Computed values

## HgIn2Se4 [P-42m]
B1WC results
unit cell volume: 196.8 Å³
number of atoms in the cell: 7

## B2 YZn [Pm-3m, cubic]
rSCAN results
unit cell volume: 45.14 Å³
number of formula units Z: 1
volume per atom: 22.57 Å³

## rhombohedral scandium aluminate (ScAlO3) [R3c, rhombohedral]
RPBE results
volume of the conventional unit cell (hexagonal axes): 305.9 Å³
number of atoms in the cell: 30

## tetragonal Sr2BaGa [P4mm, tetragonal]
MS1 results
unit cell volume (Z = 1): 179.0 Å³

## rock-salt lithium bromide [Fm-3m, cubic]
SCAN results
cell volume (Z = 4): 161.6 Å³

## La4Zn3Sb8 [P-4m2]
r²SCAN+rVV10 results
unit cell volume (15 atoms): 408.9 Å³
volume per atom: 27.26 Å³

## cubic barium titanium oxide [Pm-3m, cubic]
r2SCAN results
unit cell volume: 63.88 Å³
number of formula units Z: 1

## Li2CrBr4 [C2/m]
PBEsol results
unit cell volume (14 atoms): 317.7 Å³